Task: estimate the PET-OMAD-S (machine-learned potential) result for cubic GaPtLi₂ in F4̄3m.
Answer: volume of the conventional unit cell (16 atoms) 214.7 Å³ and volume per atom 13.42 Å³

Task: estimate the r²SCAN+D3(BJ)-ATM result for tetragonal Al₂Zn₄Ca in I4/mmm.
Answer: volume of the unit cell (Z = 2) 234.6 Å³ and volume per atom 16.75 Å³

Task: estimate the GGA-PBEsol result for trigonal PbSnMgBr₆ in P312.
Answer: cell volume (Z = 1) 280.2 Å³

Task: estimate the r²SCAN+rVV10 result for monoclinic PdTl₂I₄Br₂ in C2/m.
Answer: conventional cell volume (18 atoms) 602.1 Å³